- CrFe2Ni (I-4m2): r²SCAN density of states at the Fermi level 0.66 per eV per atom
- LiSe$_{2}$Tb (R-3m, no. 166): r²SCAN K$_{0}$ 44 GPa
- AsInLi$_{2}$S$_{4}$ (Imma, no. 74): r2SCAN shifted to the HSE06 gap refractive index along the a axis at 589 nm 3.49, index of refraction along b at a wavelength of 589 nm 3.25, refractive index at 589 nm for light polarized along c 3.31
- Be$_{2}$MgP$_{2}$ (P-3m1, no. 164): HSE06 + SOC σ/τ at zero doping and T = 600 K 2.3e-05 ×10¹⁸ per Ω m s, σ/τ at zero doping and T = 900 K 0.0028 ×10¹⁸ per Ω m s
- S$_{5}$Ta$_{3}$ (P1, no. 1), hole carriers: r2SCAN + SOC (remark: The undoped crystal's own electrons and holes change the coefficient by 10 μV/K or more up to 10²⁰ per cm³ at 300 K, up to 10²⁰ at 600 K and up to 10²⁰ at 900 K, and the second set's often at heavier doping and lower temperature too. Those values hang on the overlap, and on giving electrons and holes the same relaxation time. r2SCAN can close a real gap. HSE06 gives these bands no gap) maximum power factor per unit relaxation time (PF/τ) at room temperature 4.0 ×10¹⁰ W/(m K² s), maximum power factor per unit relaxation time (PF/τ) at 600 K 12 ×10¹⁰ W/(m K² s), maximum power factor per unit relaxation time (PF/τ) at 900 K 19 ×10¹⁰ W/(m K² s)
- Hg3(AsO4)Cl (P213): r²SCAN occupation n_5d per Hg atom 9.9, centre of gravity of the occupied Hg 5d states with respect to the top of the valence band -5.29 eV, occupation n_4s per As atom 0.5, centre of gravity of the occupied As 4s states with respect to the top of the valence band -8.77 eV, occupation n_4p per As atom 1.2, centre of gravity of the occupied As 4p states with respect to the top of the valence band -4.77 eV
- AlPdTe$_{2}$ (1 0 1) surface (I-42d, no. 122): r2SCAN+rVV10 work function Φ 4.74 eV
- ordered MgTe$_{0.75}$Se$_{0.25}$ (R3m, no. 160), hole carriers: HSE06 + SOC maximum power factor per unit relaxation time (PF/τ) at room temperature 4.0 ×10¹⁰ W/(m K² s), maximum power factor per unit relaxation time (PF/τ) at 600 K 14 ×10¹⁰ W/(m K² s), maximum power factor per unit relaxation time (PF/τ) at 900 K 26 ×10¹⁰ W/(m K² s)
- Ca$_{3}$InP$_{3}$ (Pnma, no. 62), at 300 kelvin: r²SCAN lattice thermal conductivity along the a axis 1.6 W m⁻¹ K⁻¹, κ$_{ph}$ ∥ b 3.3 W m⁻¹ K⁻¹, lattice part of the thermal conductivity along c 1.8 W m⁻¹ K⁻¹
- C$_{2}$H$_{12}$F$_{6}$N$_{2}$O$_{6}$P$_{2}$U$_{2}$ (P-1, no. 2): r2SCAN+rVV10 and HSE06 largest ω$_{LO}$ among the polar modes 3411 1/cm
- Ho$_{6}$NpO$_{12}$ (R-3, no. 148): r²SCAN net magnetic moment excluding 4f moments 1 μB per formula unit, magnetization μ₀M without 4f moments 0.045 T
- CaO$_{3}$Sn (Imma, no. 74), hole carriers: r2SCAN + SOC maximum power factor per unit relaxation time (PF/τ) at room temperature 18 ×10¹⁰ W/(m K² s), maximum power factor per unit relaxation time (PF/τ) at 600 K 36 ×10¹⁰ W/(m K² s), maximum power factor per unit relaxation time (PF/τ) at 900 K 42 ×10¹⁰ W/(m K² s)
- AlCaInSr (F-43m, no. 216): r²SCAN volume-normalized absorption cross section of a small nanosphere in water (400–700 nm) 23 μm²/μm³, volume-normalized absorption cross section of a small nanosphere in water (700–1350 nm) 7.1 μm²/μm³
- Cu$_{3}$S$_{3}$SeSn (Cm, no. 8): r²SCAN occupation n_3d per Cu atom 9.7, occupied Cu 3d band center relative to the Fermi level -2.15 eV, occupation n_5s per Sn atom 1.3, occupied Sn 5s band center relative to the Fermi level -8.53 eV, occupation n_5p per Sn atom 2.0, occupation n_4p per Se atom 4.7
- AuBaCa$_{2}$La (P4/mmm, no. 123): r²SCAN orbital-resolved DOS at E$_{F}$ for Ba 5d (eV⁻¹ per Ba atom) 1.35, orbital-resolved DOS at E$_{F}$ for Ca 3d (eV⁻¹ per Ca atom) 0.58, orbital-resolved DOS at E$_{F}$ for La 5d (eV⁻¹ per La atom) 1.42, orbital-resolved DOS at E$_{F}$ for La 4f (eV⁻¹ per La atom) 0.17, orbital-resolved DOS at E$_{F}$ for Au 5d (eV⁻¹ per Au atom) 0.057
- GeHf$_{2}$Ir (P2$_{1}$/m, no. 11): r²SCAN mean atoms-in-molecules (AIM) charge on Hf 1.71 e, mean atoms-in-molecules (AIM) charge on Ir -2.26 e, mean atoms-in-molecules (AIM) charge on Ge -1.15 e
- GeLa$_{2}$MgO$_{6}$ (R-3, no. 148), magnesium on the lanthanum site: r2SCAN with HSE06 band edges (remark: further charges may be stable) (1+/1−) transition level above the valence band 0.97 eV, (1+/1−) transition level below the conduction band 5.02 eV
- Ga$_{3}$Zn (P4/mmm, no. 123), +1.5% uniaxial strain parallel to [110]: MACE-MPA-0 (machine-learned potential) (remark: doubtful: it relaxed to a cell whose proportions differ from the given one's by over 8%) energy relative to the unstrained structure 0.203 meV per atom, uniaxial stress (+ tensile, − compressive) 0.227 GPa
- Fe$_{3}$Sn$_{4}$ (5 1 0) surface (C2/m, no. 12): RPBE surface energy per unit area 0.79 J/m²
- ThCr2Si2-type BaP$_{2}$Zn$_{2}$, at 300 kelvin: r²SCAN phononic part of the thermal conductivity 3.2 W m⁻¹ K⁻¹, κ$_{lat}$ without phonon-isotope scattering 3.3 W m⁻¹ K⁻¹, lattice thermal conductivity at a grain size of 100 nm 2.3 W m⁻¹ K⁻¹, lattice component of thermal diffusivity 1.8 mm²/s, heat capacity at constant volume (C$_{v}$) 1.83 MJ/(m³ K), heat-capacity-weighted anharmonic linewidth (% of frequency) 3.0
- Ni$_{14}$TaZn (P4/mmm, no. 123): r²SCAN mean atoms-in-molecules (AIM) basin volume for Ta 12.3 Å3, mean atoms-in-molecules (AIM) basin volume for Ni 11.0 Å3, mean atoms-in-molecules (AIM) basin volume for Zn 10.4 Å3
- Li2HgCl4 (I-42m), at 0.5 GPa: r²SCAN minimum optical phonon frequency ω$_{min}$ at the Γ point (imaginary modes negative) 54.47 1/cm, direction-averaged optical dielectric constant 2.951, long-wavelength index of refraction (isotropic average) 1.718, Δn (n$_{e}$ − n$_{o}$) 0.024
- Ca$_{2}$Se$_{4}$Sn (Pbam, no. 55): r2SCAN + SOC valence-band spin-splitting energy 0.00 meV, coefficient α of the SOC-induced valence-band spin splitting 0.00 eV Å, conduction-band spin splitting 0.00 meV, spin-splitting coefficient α$_{CB}$ 0.00 eV Å
- CGe$_{4}$Sn (P3m1, no. 156): PBEsol C$_{33}$ 161.8 GPa, C$_{44}$ 36.40 GPa, isotropic Poisson ratio (VRH) 0.283, H$_{V}$ (empirical estimate) 5.361 GPa, longitudinal wave speed c$_{L}$ in a polycrystal 4.583 km s⁻¹, aggregate shear-wave velocity V$_{S}$ 2.522 km s⁻¹